With r2SCAN+U, we obtain for NaMnAs2O7 (C2) a shortest As–O bond length of 1.65 Å, a shortest Mn–O bond length of 1.90 Å and a shortest Na–O bond length of 2.26 Å.